crystal  symmetry  theory  cell volume [Å³]  number of atoms in the cell
YHfCu10  Pmmm, #47  r2SCAN  167.9  12